{"formula": "monoclinic YRh3As2", "sg": "C2/m", "case": "gap: HSE06", "xc": "Meep, on r2SCAN", "two-pitch best-focus delta of the mask [nm]": 5.6, "dense-line contrast of the mask [%]": 97.2}
{"formula": "monoclinic Y5Se7", "sg": "C2/m", "case": "gap: HSE06", "xc": "Meep, on PBEsol", "two-pitch best-focus delta of the mask [nm]": 6.2, "dense-line contrast of the mask [%]": 94.8}
{"formula": "FeIr6Ga5", "sg": "Immm", "case": "gap: HSE06", "xc": "an index that was given by hand", "remark": "with an index that was given by hand", "two-pitch best-focus delta of the mask [nm]": 11.1, "thickness needed to block 193 nm light to OD 3 [nm]": 46, "dense-line contrast of the mask [%]": 92.0, "index of refraction of the film at 193 nm": 1.27, "k (film, λ = 193 nm)": 2.37}